Simulation summary

formula  symmetry  system  functional  surface EA [eV]
silver tetrachloroaurate  C2/c  2D form, 2 ML  rVV10  6.3